First-principles data

- monoclinic Cu2C5NH4SBr (Pc): DFT (r2SCAN) nearest-neighbour H–C distance 1.08 Å, nearest-neighbour N–C distance 1.34 Å, nearest-neighbour spacing d(C–C) 1.38 Å, nearest-neighbour C–S distance 1.77 Å, nearest-neighbour N–Cu distance 1.98 Å, nearest-neighbour Cu–S distance 2.19 Å
- tetragonal Mg4In5 (I4/mmm): DFT (r2SCAN) nearest-neighbour Mg–In distance 3.16 Å
- cubic Ta3Mo5 (Im-3m): DFT (r2SCAN) nearest-neighbour spacing d(Mo–Mo) 2.77 Å, nearest-neighbour Ta–Mo distance 2.77 Å
- tetragonal CaCoRuGe2 (I-4m2): DFT (r2SCAN) nearest-neighbour Co–Ge distance 2.38 Å, nearest-neighbour Ru–Ge distance 2.38 Å, nearest-neighbour Ca–Ge distance 3.19 Å
- TlPaGeO5 (C2/c): DFT (r2SCAN) nearest-neighbour Ge–O distance 1.76 Å, nearest-neighbour Pa–O distance 2.12 Å, nearest-neighbour Tl–O distance 2.67 Å
- monoclinic Sr4GaBi (C2/c): DFT (r2SCAN) nearest-neighbour Sr–Ga distance 3.29 Å, nearest-neighbour Sr–Bi distance 3.49 Å
- orthorhombic Y2CoRhGa (Imm2): DFT (r2SCAN) nearest-neighbour Co–Rh distance 2.46 Å, nearest-neighbour Co–Ga distance 2.52 Å, nearest-neighbour Y–Co distance 2.85 Å
- C7H3BaNO4 (C2/c): r2SCAN+rVV10 nearest-neighbour C–H distance 1.08 Å, nearest-neighbour C–O distance 1.25 Å, nearest-neighbour C–N distance 1.33 Å, nearest-neighbour spacing d(C–C) 1.39 Å, nearest-neighbour Ba–O distance 2.69 Å
- orthorhombic BaCu2Ga5 (Immm): DFT (r2SCAN) nearest-neighbour Cu–Ga distance 2.37 Å, nearest-neighbour Ba–Cu distance 3.40 Å
- monoclinic Hf3Ti2Al4 (C2/m): DFT (r2SCAN) nearest-neighbour Ti–Al distance 2.62 Å, nearest-neighbour spacing d(Al–Al) 2.66 Å, nearest-neighbour Hf–Al distance 2.90 Å
- orthorhombic V2Ni5Ir (Pbam): DFT (r2SCAN) nearest-neighbour V–Ni distance 2.48 Å, nearest-neighbour spacing d(Ni–Ni) 2.50 Å, nearest-neighbour V–Ir distance 2.53 Å
- monoclinic CoNiRh (P21/m): DFT (r2SCAN) nearest-neighbour spacing d(Co–Co) 2.45 Å, nearest-neighbour Co–Ni distance 2.50 Å, nearest-neighbour Co–Rh distance 2.52 Å